Simulation summary

Task: estimate the r2SCAN with spin–orbit coupling result for PbPdO2 (Imma) (remark: The undoped crystal's own electrons and holes change the coefficient by 10 μV/K or more up to 10¹⁹ per cm³ at 300 K, up to 10²⁰ at 600 K and up to 10²⁰ at 900 K, and the second set's often at heavier doping and lower temperature too. Those values hang on the overlap, and on giving electrons and holes the same relaxation time. r2SCAN can close a real gap. HSE06 gives these bands a gap of 0.94 eV).
Answer: undoped electrical conductivity over relaxation time along the a axis at 300 K 1.2 ×10¹⁸ per Ω m s, undoped electrical conductivity over relaxation time along the a axis at 600 K 2.8 ×10¹⁸ per Ω m s, undoped electrical conductivity over relaxation time along the a axis at 900 K 4.8 ×10¹⁸ per Ω m s, σ_b/τ (undoped, 300 K) 0.88 ×10¹⁸ per Ω m s, σ_b/τ (undoped, 600 K) 2.5 ×10¹⁸ per Ω m s and σ_b/τ (undoped, 900 K) 5.0 ×10¹⁸ per Ω m s

Task: estimate the PBEsol+DMFT result for a neutral Zn monovacancy (VZn) in La2MnZnN (P4/mmm) (supercell size: 30 atoms).
Answer: largest persistent d-electron local moment in the paramagnet 3.414 μB and max. instantaneous d moment 3.612 μB

Task: estimate the r2SCAN+rVV10 with HSE06 band edges result for a Ge antisite on the Se site (GeSe) in Sc2GeSe4 (Fd-3m) (at the defect's most favorable μ limit).
Answer: formation energy at the VBM for charge state +2 2.76 eV, formation energy at the VBM for charge state +1 2.57 eV, formation energy at the VBM for charge state 0 2.65 eV, formation energy at the VBM for charge state -1 3.16 eV and formation energy at the VBM for charge state -2 3.81 eV

Q: What does r²SCAN give for Ca3Zn2Si2 (C2/m)?
A: The CIE L* is 76, the colour parameter a* is -1, the CIELAB yellow-blue coordinate b* is 2 and the chroma in the CIE L*a*b* colour space is 2.

Q: What does r2SCAN+rVV10 give for Fm-3m Ir(111) on Cm B4C(010) (remark: this method failed a lab check: work of separation)?
A: The work per unit area to separate the interface into two free surfaces is 4.09 J/m².

Task: estimate the r²SCAN result for Cu2InBSe4 (I-4) (remark: signs depend on the cell's orientation).
Answer: linear electro-optic coefficient r51 3.81 pm/V, linear electro-optic coefficient r13 3.51 pm/V, linear electro-optic coefficient r41 1.75 pm/V and linear electro-optic coefficient r63 0.65 pm/V

Q: What does GGA-PBEsol give for CoPt8 (I4/mmm)?
A: The incompressibility is 279 GPa.

Task: estimate the GGA-PBEsol result for MgCd2WO6 (R3) (in the MgZn2WO6 lattice).
Answer: mean nearest-neighbour distance 1.950 Å and average first-shell bond length around the Cd site 2.295 Å

Q: What does r2SCAN+rVV10 give for Sc5As2Se4 (C2/m)?
A: The D_calc is 4.77 g/cm³, the formation energy with respect to competing phases is 32 meV atom⁻¹, the cohesive energy (E_coh) is 5.27 eV per atom and the density of states at the Fermi level is 0.25 per eV per atom.

Task: estimate the r²SCAN result for ordered Ba1.5Ca0.5Si (Ibam).
Answer: C44 9.8 GPa, C55 20.2 GPa and C66 15.5 GPa

Task: estimate the r2SCAN+rVV10 result for RbCaAs (P4/nmm).
Answer: calculated energy gap 1.9 eV

Task: estimate the HSE result for the (10-1) surface of LiMo2SbO8 (C2/c) (ending in 2 O over O, from the bulk band edges).
Answer: conduction band minimum below the vacuum level 5.1 eV

Q: What does vdW-DF3-opt1 give for InS (Pnnm) (remark: doubtful: it relaxed to a cell whose proportions differ from the given one's by over 8%)?
A: The average electron effective mass is 0.24 m₀.
Experiment gives it an electron mass of 0.4 m_e (orthorhombic).

Q: What does r²SCAN give for Ca6Mg3Ag (P2_1/m)?
A: The zz component of the Ag electric-field-gradient tensor in its principal axis system is -3.48 ×10²¹ V/m² and the quadrupole asymmetry parameter for silver is 0.22.

Q: What does TM give for the (100) surface of PbO2 (C2/m) (7.8 Å film)?
A: The surface ionisation energy is 7.5 eV.

Task: estimate the r²SCAN result for La2Zn3 (Fdd2).
Answer: zz component of the La electric-field-gradient tensor in its principal axis system 9.49 ×10²¹ V/m², quadrupole asymmetry parameter for lanthanum 0.49, size of the La NMR quadrupolar coupling C_Q 47.3 MHz and max. NQR freq. (La) 9.88 MHz

Q: What does r²SCAN give for Cu2FeSiSe4 (Fmm2) (remark: doubtful: it includes the strain energy of another functional's geometry)?
A: The heat of formation is -0.4 eV per atom.

Task: estimate the r2SCAN+rVV10 with HSE06 band edges result for Si at the vanadium position (Si_{V}) in sulvanite-type Cu3VTe4.
Answer: E(0/-) - E_VBM 0.08 eV and E_CBM - E(0/-) 1.02 eV

Q: What does r²SCAN give for Sr2IrCuN (P4/mmm)?
A: The real permittivity ε′ at 633 nm is -5.4 and the Im(ε) at 633 nm is 14.

Task: estimate the r²SCAN result for ZnO (P3m1).
Answer: m_h (∥ ab) 1.7 m₀ and effective hole mass along the crystallographic c axis 3.6 m₀
In the lab, ZnO (wurtzite, P63mc) shows a hole mass of 0.59 m_e (in the basal plane, B valence band) and a hole mass of 0.59 m_e (along c, A valence band).

Q: What does r2SCAN+rVV10 give for C6H16BrN (P2_1)?
A: The [101]-direction electron mass is 0.81 m₀, the electron effective mass along b is 0.99 m₀ and the electron effective mass at 2° from [10−1] is 1.1 m₀.

Task: estimate the r2SCAN+rVV10 result for Si(100) covered by Pr2O2S(01-11), fit 3.
Answer: work per unit area to separate the interface into two free surfaces 1.09 J/m², shortest interatomic distance across the interface 1.71 Å and interfacial dipole shift -1.61 eV

Task: estimate the r2SCAN-L result for MoPt6Zn (P4/mmm).
Answer: calculated energy gap 0.0 eV

Q: What does r2SCAN+U give for ZnFe2F6 (P2_1/c)?
A: The calculated minimum direct band gap is 2.57 eV.